DFT results

1. GaAlTe3 [Cmc21], gap: HSE06, wavelength: 589, thickness: 500: r2SCAN meta-GGA calculated Kane parameter E_p for the transition across the lowest direct bandgap 0.07 eV
2. SrFeAlSe4 [P4/nbm]: HSE06 hybrid DFT volume per atom 27.2 Å^3/atom
3. BaPtAu4 [Cmmm, no. 65], at a pressure of 1 GPa: r2SCAN meta-GGA lowest zone-center optical phonon frequency (negative if imaginary) 49.15 cm^-1
4. ScZrFeRh [P4mm, no. 99]: r2SCAN meta-GGA imaginary dielectric function ε_2 (interband only) at 0.5 eV 63, imaginary dielectric function ε_2 (interband only) at 0.75 eV 47, imaginary dielectric function ε_2 (interband only) at 1 eV 34, imaginary dielectric function ε_2 (interband only) at 1.25 eV 29, imaginary dielectric function ε_2 (interband only) at 1.5 eV 26, imaginary dielectric function ε_2 (interband only) at 2 eV 21
5. MnNiF6 [R-3, no. 148], (11-20) slab, t_film = 9.9 Å: HSE06 hybrid DFT largest local magnetic moment (spin contribution) 2.860 μB
6. Tl4FeCl6 [Cc, no. 9]: r2SCAN+U+rVV10 formation enthalpy -1.13 eV per atom
7. Y2Mo3O12 [P-421m], C on O's site, site 4e at 0.37 0.87 0.69: r2SCAN with HSE06 band edges (remark: further charges may be stable) E_ZPL (hole capture, initial charge +1) 2.74 eV, d_FC (hole capture, initial charge state +1) 1.63 eV, mean phonon energy E_ph for capture of a hole by the +1 charge state 61 meV, ΔE_b (classical, nonradiative hole capture, q = +1) 0.19 eV, emission maximum assuming radiative hole capture by a center of charge +1 1.11 eV, spectral width of the emission at T = 300 K (h⁺ capture, initial q = +1) 0.82 eV
8. bilayer with W0.25Mo0.75S2 on top of PtSe2: r2SCAN+rVV10 with HSE06 band edges (remark: this method failed a lab check: barrier for holes) VBM of PtSe2 relative to W0.25Mo0.75S2 0.253 eV